Simulation summary

Task: estimate the DFT (r2SCAN) result for Al3Mo2V2 (space group R-3m, #166).
Answer: quadrupole coupling size (Mo) 0.458 MHz and highest NQR line (Mo) 0.138 MHz

Task: estimate the DFT (r2SCAN) result for Al4Au3Ba2Cu (space group P-4m2, #115).
Answer: quadrupole coupling size (Cu) 12.7 MHz and highest NQR line (Cu) 6.36 MHz

Task: estimate the DFT (r2SCAN) result for CrF8K2 (space group C2/m, #12).
Answer: quadrupole coupling size (Cr) 36.3 MHz and highest NQR line (Cr) 18.2 MHz

Q: What does DFT (r2SCAN) give for InSbV6 (space group Pm-3, #200)?
A: The quadrupole coupling size (In) is 45.6 MHz, the highest NQR line (In) is 7.61 MHz, the field gradient Vzz (Sb) is 3.17 ×10²¹ V/m², the field gradient's asymmetry (Sb) is 0.00, the quadrupole coupling size (Sb) is 41.6 MHz and the highest NQR line (Sb) is 12.5 MHz.